Computed values

Ce2LiI6 [P-1] was studied in r²SCAN+rVV10 shifted to the HSE06 gap, where its refractive index for 589 nm light polarised at an angle of 9° to the b-axis equals 1.84, its refractive index at 589 nm in a direction 23° from the a axis equals 2.02 and its refractive index (589 nm, nearly ⊥ ab plane) equals 2.12.